{"formula": "NH4Na2Tl3Be2InAlF14", "sg": "P1, No. 1", "xc": "the Bethe-Salpeter equation (on r²SCAN's bands)", "Eb^BSE (lowest singlet exciton) [eV]": 1.138, "singlet–triplet exchange splitting of the lowest exciton [meV]": 1388.6, "polarization-maximized oscillator strength of the lowest bright excitonic transition [per nm³]": 4.7, "total oscillator strength density of the lowest-lying bright exciton [per nm³]": 1.58, "energy difference ΔE between the first non-dark singlet state and the lowest singlet state [meV]": 0.000, "splitting between the lowest singlet and the lowest bright exciton [meV]": 0.000}
{"formula": "GaAl(H2S)BrCl5·H2O", "sg": "P1", "case": "gap: G0W0", "xc": "the Bethe-Salpeter equation (on r²SCAN's bands)", "Eb^BSE (lowest singlet exciton) [eV]": 1.769, "splitting between the lowest singlet and the lowest bright exciton [meV]": 0.000, "energy difference ΔE between the first non-dark singlet state and the lowest singlet state [meV]": 0.000, "total oscillator strength density of the lowest-lying bright exciton [per nm³]": 0.11, "polarization-maximized oscillator strength of the lowest bright excitonic transition [per nm³]": 0.3, "singlet–triplet exchange splitting of the lowest exciton [meV]": 361.9}
{"formula": "CdBeS2", "sg": "I-42d, No. 122", "xc": "the Bethe-Salpeter equation (on r²SCAN's bands)", "Eb^BSE (lowest singlet exciton) [eV]": 0.116, "splitting between the lowest singlet and the lowest bright exciton [meV]": 0.000, "energy difference ΔE between the first non-dark singlet state and the lowest singlet state [meV]": 0.000, "total oscillator strength density of the lowest-lying bright exciton [per nm³]": 0.23, "polarization-maximized oscillator strength of the lowest bright excitonic transition [per nm³]": 0.7, "singlet–triplet exchange splitting of the lowest exciton [meV]": 9.1}
{"formula": "In2Sb2C4N2H16S7", "sg": "C2/c, No. 15", "xc": "the Bethe-Salpeter equation (on r²SCAN's bands)", "Eb^BSE (lowest singlet exciton) [eV]": 0.717, "singlet–triplet exchange splitting of the lowest exciton [meV]": 462.2, "polarization-maximized oscillator strength of the lowest bright excitonic transition [per nm³]": 1.3, "total oscillator strength density of the lowest-lying bright exciton [per nm³]": 0.43, "energy difference ΔE between the first non-dark singlet state and the lowest singlet state [meV]": 4, "splitting between the lowest singlet and the lowest bright exciton [meV]": 4}